Calculated properties

| Formula | Space group | Method | Calculated band gap [eV] |
|---|---|---|---|
| C$_{17}$H$_{21}$N | P$\bar{1}$ | HSE06 | 4.8 |